Simulation summary

- Ga2AgLiTe4 [I-4, tetragonal]: G₀W₀@r2SCAN (with r2SCAN's spin-orbit coupling added) calculated direct bandgap Eg,dir (G0W0 with SOC) 1.92 eV, calculated energy of the minimum direct gap above Eg in G₀W₀ with SO coupling 0.00 eV
- Ga3SiCN3 [Pmn21, orthorhombic]: G₀W₀@r2SCAN (with r2SCAN's spin-orbit coupling added) calculated direct bandgap Eg,dir (G0W0 with SOC) 3.79 eV, calculated energy of the minimum direct gap above Eg in G₀W₀ with SO coupling 0.00 eV
- CdMg2Se3 [Cc, monoclinic]: G₀W₀@r2SCAN (with r2SCAN's spin-orbit coupling added) calculated direct bandgap Eg,dir (G0W0 with SOC) 3.43 eV, calculated energy of the minimum direct gap above Eg in G₀W₀ with SO coupling 0.00 eV
- Bi2BaO6 [P-31m, trigonal]: G₀W₀@r2SCAN (with r2SCAN's spin-orbit coupling added) calculated direct bandgap Eg,dir (G0W0 with SOC) 3.29 eV, calculated energy of the minimum direct gap above Eg in G₀W₀ with SO coupling 0.05 eV
- SrGe2O5 [C2/c]: G₀W₀@r2SCAN (with r2SCAN's spin-orbit coupling added) calculated direct bandgap Eg,dir (G0W0 with SOC) 5.99 eV, calculated energy of the minimum direct gap above Eg in G₀W₀ with SO coupling 0.00 eV
- layered perovskite Ti2Ca3O7: G₀W₀@r2SCAN calculated direct bandgap Eg,dir (G0W0 with SOC) 4.52 eV, calculated energy of the minimum direct gap above Eg in G₀W₀ with SO coupling 0.06 eV
- AlZn4SbTe4 [R3m, rhombohedral]: G₀W₀@r2SCAN (with r2SCAN's spin-orbit coupling added) calculated direct bandgap Eg,dir (G0W0 with SOC) 2.06 eV, calculated energy of the minimum direct gap above Eg in G₀W₀ with SO coupling 0.00 eV
- Zn3MgSe4 [P-43m, cubic]: G₀W₀@r2SCAN (with r2SCAN's spin-orbit coupling added) calculated direct bandgap Eg,dir (G0W0 with SOC) 2.94 eV, calculated energy of the minimum direct gap above Eg in G₀W₀ with SO coupling 0.00 eV
- Al2SbP [I-42d, tetragonal]: G₀W₀@r2SCAN (with r2SCAN's spin-orbit coupling added) calculated direct bandgap Eg,dir (G0W0 with SOC) 1.99 eV, calculated energy of the minimum direct gap above Eg in G₀W₀ with SO coupling 0.00 eV
- chalcopyrite silver indium telluride: G₀W₀@r2SCAN (with r2SCAN's spin-orbit coupling added) calculated direct bandgap Eg,dir (G0W0 with SOC) 0.78 eV, calculated energy of the minimum direct gap above Eg in G₀W₀ with SO coupling 0.00 eV
- lead tetraborate [Pmn21, orthorhombic]: G₀W₀@r2SCAN (with r2SCAN's spin-orbit coupling added) calculated direct bandgap Eg,dir (G0W0 with SOC) 6.72 eV, calculated energy of the minimum direct gap above Eg in G₀W₀ with SO coupling 0.59 eV